DFT results

Q: What does DFT (PBE) give for FeCrO3 in R-3?
A: The volume of the unit cell (hexagonal axes) is 300.3 Å³ and the number of formula units Z is 6.

Task: estimate the DFT (r2SCAN) result for CdZn5O6 in P3m1.
Answer: volume of the unit cell 150.8 Å³ and number of formula units Z 1

Q: What does DFT (r2SCAN) give for NbN in Fm-3m?
A: The volume of the unit cell is 85.83 Å³ and the number of atoms in the cell is 8.

Q: What does DFT (PBEsol) give for K2BaPtO4 in I-4m2?
A: The volume of the unit cell (16 atoms) is 271.4 Å³.

Q: What does SevenNet-0+D3(BJ) (machine-learned potential) give for YSc4InN6 in Cm?
A: The volume of the unit cell is 287.8 Å³ and the number of atoms in the cell is 24.

Q: What does GFN1-xTB (tight binding) give for Ge5C in Imm2?
A: The volume of the unit cell (12 atoms) is 240.4 Å³.

Q: What does AM05 give for SrAl2O4 (strontium monoaluminate) in C2?
A: The volume of the unit cell is 389.3 Å³, the number of formula units Z is 4 and the volume per atom is 13.90 Å³.

Task: estimate the DFT (r2SCAN) result for KAgBr2 in P4/nmm.
Answer: volume of the unit cell (Z = 2) 265.6 Å³

Task: estimate the SevenNet-l3i5 (machine-learned potential) result for manganese aluminium boride MAB phase in Cmmm.
Answer: volume of the unit cell (Z = 2) 90.95 Å³ and volume per atom 9.095 Å³

Q: What does BEEF-vdW give for Ca2ScWO6 in C2/m?
A: The volume of the unit cell is 251.8 Å³, the number of atoms in the cell is 20 and the volume per atom is 12.59 Å³.

Q: What does rVV10 give for Sr2H4SeS3 in Cm?
A: The volume of the unit cell is 447.3 Å³, the number of formula units Z is 2 and the volume per atom is 22.37 Å³.

Task: estimate the DFT (PBE) result for rhombohedral germanium(II) selenide.
Answer: volume of the unit cell (hexagonal axes) 141.9 Å³ and number of formula units Z 3

Q: What does DFT (r2SCAN) give for Hf4Al4C7 in P-3m1?
A: The volume of the unit cell is 179.7 Å³ and the number of formula units Z is 1.

Q: What does DFT (r2SCAN) give for LuRu2Sn in Fm-3m?
A: The volume of the unit cell is 275.6 Å³ and the number of atoms in the cell is 16.

Task: estimate the r2SCAN+rVV10 result for Ba2Pd in P-3m1.
Answer: volume of the unit cell 135.2 Å³ and number of atoms in the cell 3

Task: estimate the DFT (PBEsol) result for Sr2ZrSnO6 in Pmm2.
Answer: volume of the unit cell (Z = 1) 137.9 Å³

Task: estimate the DFT (r2SCAN) result for Y2RhIr3 in R-3m.
Answer: volume of the unit cell (hexagonal axes) 319.9 Å³ and number of atoms in the cell 18

Q: What does DFT (r2SCAN) give for Al3(NH)(NH2)N2 in P21?
A: The volume of the unit cell (20 atoms) is 185.8 Å³.

Task: estimate the DFT (PBEsol) result for Co5Ni in P-62m.
Answer: volume of the unit cell (6 atoms) 62.18 Å³

Task: estimate the PET-OMAD-S (machine-learned potential) result for Mg2ScSn in P4/mmm.
Answer: volume of the unit cell (4 atoms) 84.44 Å³ and volume per atom 21.11 Å³

Q: What does DFT (PBEsol) give for TaNb2TiN4 in P3m1?
A: The volume of the unit cell (8 atoms) is 83.02 Å³.

Q: What does DFT (r2SCAN) give for LiMgF3 in Pnma?
A: The volume of the unit cell is 196.2 Å³ and the number of formula units Z is 4.

Task: estimate the GFN1-xTB (tight binding) result for In2GaAl3P6 in P31m.
Answer: volume of the unit cell (Z = 1) 276.6 Å³ and volume per atom 23.05 Å³

Q: What does DFT (PBEsol) give for CsSnCl2Br in Cm?
A: The volume of the unit cell (Z = 2) is 358.3 Å³ and the volume per atom is 35.83 Å³.